Computed values

## AuPtY (space group Cmcm)
r²SCAN results
E_above_hull: 33 meV/atom
cohesion energy: 5.44 eV/atom
total density of states (TDOS) at E_F: 0.49 per eV per atom
band value of the electronic specific heat coefficient: 3.48 mJ/(mol K²)
crystal density: 12.84 g/cc
DFT+SOC formation energy: -1.010 eV/atom

## InNi₂S₃ (space group P3̄m1)
r²SCAN results
E_above_hull: 81 meV/atom
cohesion energy: 3.93 eV/atom
total density of states (TDOS) at E_F: 0.22 per eV per atom
band value of the electronic specific heat coefficient: 3.12 mJ/(mol K²)
crystal density: 5.38 g/cc

## CoY₂ (space group Pnma)
r²SCAN results
E_above_hull: 118 meV/atom
cohesion energy: 4.28 eV/atom
total density of states (TDOS) at E_F: 1.07 per eV per atom
band value of the electronic specific heat coefficient: 7.56 mJ/(mol K²)
crystal density: 5.60 g/cc

## Fe₆Co₂Sr₇BaO₂₄ (space group Amm2)
r2SCAN+U results
E_above_hull: 33 meV/atom
total density of states (TDOS) at E_F: 0.14 per eV per atom
band value of the electronic specific heat coefficient: 12.8 mJ/(mol K²)
crystal density: 5.74 g/cc

## Ni₈FeB₂ (space group C2/m)
r²SCAN results
E_above_hull: 106 meV/atom
cohesion energy: 5.04 eV/atom
total density of states (TDOS) at E_F: 0.69 per eV per atom
band value of the electronic specific heat coefficient: 17.8 mJ/(mol K²)
crystal density: 8.34 g/cc

## Tl₄Ac₃Li₂ (space group C2/m)
r²SCAN results
E_above_hull: 7 meV/atom
cohesion energy: 2.89 eV/atom
total density of states (TDOS) at E_F: 0.45 per eV per atom
band value of the electronic specific heat coefficient: 9.63 mJ/(mol K²)
crystal density: 9.18 g/cc
DFT+SOC formation energy: -0.480 eV/atom

## LaNiPdAl (space group P63mc)
r²SCAN results
E_above_hull: 85 meV/atom
cohesion energy: 4.74 eV/atom
total density of states (TDOS) at E_F: 0.60 per eV per atom
band value of the electronic specific heat coefficient: 5.68 mJ/(mol K²)
crystal density: 6.96 g/cc

## Rh₅Fe₄Cr (space group P4/mmm)
r²SCAN results
E_above_hull: 28 meV/atom
cohesion energy: 5.13 eV/atom
total density of states (TDOS) at E_F: 0.70 per eV per atom
band value of the electronic specific heat coefficient: 16.4 mJ/(mol K²)
crystal density: 9.71 g/cc

## RuCoNbSc (space group P4mm)
r²SCAN results
E_above_hull: 22 meV/atom
cohesion energy: 5.76 eV/atom
total density of states (TDOS) at E_F: 0.66 per eV per atom
band value of the electronic specific heat coefficient: 6.24 mJ/(mol K²)
crystal density: 7.89 g/cc

## CrPd6In (space group P4/mmm)
r²SCAN results
E_above_hull: 18 meV/atom
cohesion energy: 4.12 eV/atom
total density of states (TDOS) at E_F: 0.90 per eV per atom
band value of the electronic specific heat coefficient: 16.88 mJ/(mol K²)
crystal density: 10.88 g/cc

## Fe₃NaCl₁₂ (space group R3c)
r2SCAN+U+rVV10 results
E_above_hull: 164 meV/atom
total density of states (TDOS) at E_F: 0.48 per eV per atom
band value of the electronic specific heat coefficient: 18.2 mJ/(mol K²)
crystal density: 2.22 g/cc

## Zn₄PtZr₅ (space group P4/mmm)
r²SCAN results
E_above_hull: 49 meV/atom
cohesion energy: 4.45 eV/atom
total density of states (TDOS) at E_F: 0.59 per eV per atom
band value of the electronic specific heat coefficient: 14.0 mJ/(mol K²)
crystal density: 8.23 g/cc
DFT+SOC formation energy: -0.448 eV/atom

## Nb3CoB7 (space group Cmcm)
r²SCAN results
E_above_hull: 41 meV/atom
cohesion energy: 6.76 eV/atom
total density of states (TDOS) at E_F: 0.37 per eV per atom
band value of the electronic specific heat coefficient: 9.5 mJ/(mol K²)
crystal density: 6.89 g/cc

## Ti₃MgN (space group Cmcm)
r²SCAN results
E_above_hull: 108 meV/atom
cohesion energy: 4.88 eV/atom
total density of states (TDOS) at E_F: 0.58 per eV per atom
band value of the electronic specific heat coefficient: 6.80 mJ/(mol K²)
crystal density: 4.01 g/cc

## InCo₂Ho (space group Pmma)
r²SCAN results
E_above_hull: 4 meV/atom
total density of states (TDOS) at E_F: 0.54 per eV per atom
band value of the electronic specific heat coefficient: 5.04 mJ/(mol K²)
crystal density: 9.25 g/cc
net moment of the non-4f electrons: 0.00 μB per formula unit

## CrV₅Ge₂ (space group P4̄m2)
r²SCAN results
E_above_hull: 8 meV/atom
cohesion energy: 4.66 eV/atom
total density of states (TDOS) at E_F: 0.96 per eV per atom
band value of the electronic specific heat coefficient: 18.16 mJ/(mol K²)
crystal density: 7.16 g/cc